First-principles data

- AuNi2TiZn2 in P4mm, #99: PET-OMat-S (machine-learned potential) unit cell volume (Z = 1) 82.93 Å³, volume per atom 13.82 Å³
- CuGa2In2O8Zn in Pm, #6: PBEsol unit cell volume 163.3 Å³, number of formula units Z 1
- InN3Sc2 in Immm, #71: PET-OMat-S (machine-learned potential) unit cell volume (Z = 2) 144.3 Å³
- AgAu2Y in I4/mmm, #139: HSE06 unit cell volume 163.2 Å³, number of atoms in the cell 8, volume per atom 20.40 Å³
- GeHfN8Si4 in I-4, #82: PET-MAD-S 1.6 (machine-learned potential) cell volume V 299.2 Å³, number of atoms in the cell 28
- NbSi2Ti in Immm, #71: MACE-MPA-0 (machine-learned potential) unit cell volume (8 atoms) 121.5 Å³
- As2SSe2 in R-3m, #166: r²SCAN+D3(BJ) conventional cell volume (hexagonal axes) 329.4 Å³, number of formula units Z 3
- Li2NiCrO4 in Cmmm: r²SCAN+U unit cell volume (Z = 2) 131.4 Å³
- Ac3LuTe6 in R-3c, #167: r²SCAN+D4 unit-cell volume (hexagonal axes, Z = 6) 2111 Å³, volume per atom 35.19 Å³
- BiSc2Se in Pmmn, #59: optB86b-vdW unit cell volume 186.7 Å³, number of atoms in the cell 8
- CuPt-ordered As2GaIn in R3m, #160: PBE volume of the conventional unit cell (hexagonal axes) 320.3 Å³, number of formula units Z 3
- F12PdPtRb4 in R-3m, #166: PBE volume of the conventional unit cell (hexagonal axes, 54 atoms) 1031 Å³, volume per atom 19.09 Å³